Simulation summary

| crystal | symmetry | method | volume per atom [Å^3/atom] |
|---|---|---|---|
| MnPd6Au12 | R-3 | r2SCAN | 17 |